Calculated properties

crystal; space group; case; theory; ΔE_f [eV/atom]; experimental value
alpha-titanium silicocarbide; -; -; HSEsol; -1.00; -
tetragonal ScTiSb; #139; -; r²SCAN+rVV10; -0.82; -
triclinic C5H16Cl2MgO9P2; #2; -; r²SCAN+rVV10; -0.99; -
rhombohedral silver gallium oxide; #160; -; r2SCAN; -1.34; -
monoclinic K2TiO2(O2); #15; -; r2SCAN; -2.27; -
tetragonal MoNi6Cu; #123; -; r2SCAN; -0.01; -
MgCuP; P63mc; -; RPA@r²SCAN; -0.48; -
AuCu3-type uranium trialuminide; -; r2SCAN-optimized structure; RPA; -0.11; formation enthalpy -108 kJ/mol (L12, 298 K)
rhombohedral Y2Hf2N3; #166; -; r2SCAN; -1.68; -
MgNb4S8; P63/mmc; -; r2SCAN; -1.38; -
Cu9Al4; P-43m; -; r2SCAN; -0.23; formation enthalpy -294 kJ/mol, or -0.234 eV/atom (298 K)
rhombohedral Sc4Ir3; #166; -; r2SCAN; -1.01; -
triclinic Ga2SiS5; #2; -; r²SCAN+rVV10; -0.74; -
hexagonal La23Mg4Ni7; #186; -; r2SCAN; -0.18; -
tetragonal YAu2Al2; #129; -; r2SCAN; -0.79; -
orthorhombic V3CuAg; #63; -; r2SCAN; 0.14; -
trigonal Sc3TiPd12; #164; -; HSE06; -0.96; -
tetragonal Mg3Pd4Zn; #139; -; r2SCAN; -0.69; -
orthorhombic Ba3ZnO4; #62; -; r²SCAN+rVV10; -2.52; -
tetragonal Ta4Ag; #87; -; PBEsol; 0.18; -
tetragonal Pd2Al; #140; -; PET-MAD-S 1.6 (machine-learned potential); -0.69; -
monoclinic TaWS4; #6; -; r²SCAN+rVV10; -1.05; -
W3MnB3; Cmcm; -; r2SCAN; -0.38; -
monoclinic HgTa4O11; #15; -; r²SCANh; -2.78; -